DFT results

According to DFT-r2SCAN, cubic Cr4GaCuSe8 (F-43m) has a band centre from the Fermi level (filled shells, Cr 3d) of -2.30 eV, an electrons per atom (filled shells, Se 4p) of 4.6 and a band centre from the Fermi level (filled shells, Se 4p) of -3.18 eV.